Computed values

We ran r2SCAN meta-GGA on ordered Ga₀.₂₅Al₀.₇₅N in Pmn2₁ and found that its Ga-projected ⟨ωph⟩ is 242 cm-1, its Al-projected ⟨ωph⟩ is 437 cm-1 and its N-projected ⟨ωph⟩ is 619 cm-1.

We ran r²SCAN+U on MnB2O4 in C2/c and found that its Mn-projected ⟨ωph⟩ is 181 cm-1, its B-projected ⟨ωph⟩ is 838 cm-1 and its O-projected ⟨ωph⟩ is 573 cm-1.

We ran r²SCAN+rVV10 on wurtzite CdTe in P63mc and found that its Cd-projected ⟨ωph⟩ is 95 cm-1 and its Te-projected ⟨ωph⟩ is 107 cm-1.

We ran r²SCAN+rVV10 on RbSb2F7 in P21/c and found that its Rb-projected ⟨ωph⟩ is 85 cm-1, its Sb-projected ⟨ωph⟩ is 157 cm-1 and its F-projected ⟨ωph⟩ is 266 cm-1.

We ran r²SCAN+rVV10 on InSrAs in Pnma and found that its phonon band centre is 114 cm-1, its Debye temperature θD from the average phonon frequency is 219 K, its largest phonon band gap is 16 cm-1, its phonon zero-point energy EZP is 21.2 meV per atom and its mass-specific isochoric heat capacity at 298 K is 0.262 J/g·K.

When CoAgS₂ in P6₃/mmc is calculated with r2SCAN meta-GGA, the Ag-projected ⟨ωph⟩ is 84 cm-1, the Co-projected ⟨ωph⟩ is 271 cm-1 and the S-projected ⟨ωph⟩ is 316 cm-1.

We ran r²SCAN+U on MoNdBa₂O₆ in P-1 and found that its Ba-projected ⟨ωph⟩ is 91 cm-1, its Nd-projected ⟨ωph⟩ is 151 cm-1, its Mo-projected ⟨ωph⟩ is 250 cm-1 and its O-projected ⟨ωph⟩ is 349 cm-1.

When AlBiTeO₆ in P-31c is calculated with r2SCAN meta-GGA, the Bi-projected ⟨ωph⟩ is 93 cm-1, the Al-projected ⟨ωph⟩ is 414 cm-1, the Te-projected ⟨ωph⟩ is 262 cm-1 and the O-projected ⟨ωph⟩ is 464 cm-1.